Computed values

1. La$_{4}$SbTe$_{2}$ (space group I-42d, #122): r²SCAN+rVV10 reflectance difference between polarizations at 633 nm 4 points, a* − b* 31.7
2. KBa3O2 (space group Pmmn): r2SCAN reflectance difference between polarizations at 633 nm 31 points, imaginary part of the interband dielectric function averaged over 800–2500 nm 9.3, average C$_{abs}$/V of a small sphere in water (λ = 700–1350 nm) 36.9 μm² per μm³, average C$_{abs}$/V of a small sphere in water (λ = 400–700 nm) 23.4 μm² per μm³